Within PET-MAD-S 1.6 (machine-learned potential), cubic AlRh7 [Fm-3m] (biaxially strained by -1.5% in the (001) plane) is found to have a strain energy per atom of 7.625 meV atom⁻¹ and an average of the two in-plane principal stresses (tension taken as positive) of -6.145 GPa.